With HSE06, we obtain for Sr6Te2S3Se in C2, No. 5 (remark: doubtful) an electron band mass of 0.39 m₀.
Calculations on Zr4AlC2S in P-6m2, No. 187 with r2SCAN yield an average Bader charge of Zr of 1.69 e, an average Bader charge of Al of -0.95 e, an average Bader charge of C of -2.21 e and an average Bader charge of S of -1.40 e.
With r2SCAN, we obtain for MgZnSi in Pnma, No. 62 a reflectance at 450 nm of 67 %, a reflectance at 550 nm of 58 %, a reflectance at 633 nm of 55 % and a reflectance at 650 nm of 55 %.
With r²SCAN+U, we obtain for Sr4FePtO8 in Cmmm, No. 65 a modulus of hydrostatic compression of 116 GPa.